SrRhCuZn in R3m was studied in r2SCAN, where its σ_abs/V for a small spherical nanoparticle in water at λ = 400–700 nm equals 21 μm²/μm³ and its σ_abs/V for a small spherical nanoparticle in water at λ = 700–1350 nm equals 7.3 μm²/μm³.

Within r2SCAN, RuCo5Ni in R3m is found to have a unit-cell parameter a of 2.532 Å, a lattice constant c of 42.96 Å, a mass per unit volume of 9.490 g/cm³, a mean nearest-neighbour (NN) spacing of 2.482 Å and a shortest nearest-neighbor distance of 2.464 Å.

Within r2SCAN, Ba4NpN5 in I4 is found to have a heat of formation of -0.9 eV atom⁻¹.

Within r2SCAN, ordered Zr0.5Ti0.5As in P-6m2 is found to have a ρλ product along the least favorable axis of 40.0 ×10⁻¹⁶ Ω m².

Ag4Au2Sn3 in C2/m was studied in r2SCAN, where its σ_abs/V for a small spherical nanoparticle in water at λ = 400–700 nm equals 15 μm²/μm³ and its σ_abs/V for a small spherical nanoparticle in water at λ = 700–1350 nm equals 4.2 μm²/μm³.

CrCoZn2 in P4mm was studied in r²SCAN+SOC, where its Co orbital magnetic moment (spin quantization axis along c) equals 0.054 μ_B and its μ_orb of Co (spins ∥ [1 −1 0]) equals 0.058 μ_B.

Within r²SCAN+U, CaBiFeO4 in Pca21 is found to have a mass per unit volume of 6.56 g/cm³ and an energy relative to competing phases of 47 meV/atom.

Within r2SCAN, Ca2Rh2Zn in C2/c is found to have an elastic tensor component C46 of 5.2 GPa.